compound & symmetry & case & theory & result \\
\hline
YNiZn3 & P21/m & (010) surface, 8.0 Å film & PBEsol+DMFT & γ 4.655 mJ/(mol K²) \\
Co$_{5}$GaB$_{2}$ & Immm, #71 & - & PBEsol+DMFT & γ 47.896 mJ/(mol K²) \\
VMo & Cmmm, #65 & - & r²SCAN & convex hull distance ΔE$_{hull}$ 27 meV atom⁻¹; cohesion energy 5.25 eV atom⁻¹; total density of states (TDOS) at E$_{F}$ 0.82 per eV per atom; bare Sommerfeld coefficient 3.88 mJ/(mol K²); theoretical density 8.47 g/cm³ \\
Ti4AgGaC2 & P63/mmc & - & r²SCAN & convex hull distance ΔE$_{hull}$ 49 meV atom⁻¹; cohesion energy 5.65 eV atom⁻¹; total density of states (TDOS) at E$_{F}$ 0.51 per eV per atom; bare Sommerfeld coefficient 9.60 mJ/(mol K²); theoretical density 5.88 g/cm³ \\
Rb$_{2}$LiNiCl$_{6}$ & P-3m1, #164 & - & r2SCAN+U+rVV10 & isochoric heat capacity C$_{V}$ at T = 50 K 96 J/(mol K); isochoric heat capacity C$_{V}$ at T = 100 K 171 J/(mol K); isochoric heat capacity C$_{V}$ at T = 200 K 222 J/(mol K); isochoric heat capacity C$_{V}$ at T = 298 K 236 J/(mol K); isochoric heat capacity C$_{V}$ at T = 600 K 246 J/(mol K); isochoric heat capacity C$_{V}$ at T = 1000 K 248 J/(mol K) \\
Ta$_{2}$RuAl$_{3}$ & P6$_{3}$/mmc, #194 & - & PBEsol+DMFT & γ 11.094 mJ/(mol K²) \\
pyrochlore Tb$_{2}$Sn$_{2}$O$_{7}$ & - & - & r²SCAN & isochoric heat capacity C$_{V}$ at T = 50 K 36 J/(mol K); isochoric heat capacity C$_{V}$ at T = 100 K 92 J/(mol K); isochoric heat capacity C$_{V}$ at T = 200 K 172 J/(mol K); isochoric heat capacity C$_{V}$ at T = 298 K 213 J/(mol K); isochoric heat capacity C$_{V}$ at T = 600 K 255 J/(mol K); isochoric heat capacity C$_{V}$ at T = 1000 K 267 J/(mol K) \\
Eu$_{3}$Ag$_{2}$In$_{9}$ & Immm, #71 & - & r²SCAN & convex hull distance ΔE$_{hull}$ 0.0 meV atom⁻¹; cohesion energy 2.87 eV atom⁻¹; total density of states (TDOS) at E$_{F}$ 0.29 per eV per atom; bare Sommerfeld coefficient 9.7 mJ/(mol K²); theoretical density 7.93 g/cm³ \\
BaInBi$_{2}$ & P4/mmm, #123 & - & r2SCAN+rVV10 & convex hull distance ΔE$_{hull}$ 88 meV atom⁻¹; cohesion energy 3.05 eV atom⁻¹; total density of states (TDOS) at E$_{F}$ 0.41 per eV per atom; bare Sommerfeld coefficient 3.84 mJ/(mol K²); theoretical density 8.54 g/cm³; spin-orbit-corrected formation energy per atom -0.591 eV atom⁻¹ \\
Y5SnBi4 & I4/m & - & r2SCAN+rVV10 & convex hull distance ΔE$_{hull}$ 47 meV atom⁻¹; cohesion energy 4.58 eV atom⁻¹; total density of states (TDOS) at E$_{F}$ 0.30 per eV per atom; bare Sommerfeld coefficient 7.1 mJ/(mol K²); theoretical density 7.53 g/cm³; spin-orbit-corrected formation energy per atom -1.041 eV atom⁻¹ \\
BaInGe & P3m1, #156 & - & r²SCAN & convex hull distance ΔE$_{hull}$ 31 meV atom⁻¹; cohesion energy 3.38 eV atom⁻¹; total density of states (TDOS) at E$_{F}$ 0.41 per eV per atom; bare Sommerfeld coefficient 2.91 mJ/(mol K²); theoretical density 5.66 g/cm³ \\
La2NiN2 & I4/mmm & - & r²SCAN & convex hull distance ΔE$_{hull}$ 0.0 meV atom⁻¹; cohesion energy 5.67 eV atom⁻¹; total density of states (TDOS) at E$_{F}$ 0.18 per eV per atom; bare Sommerfeld coefficient 2.10 mJ/(mol K²); theoretical density 7.11 g/cm³ \\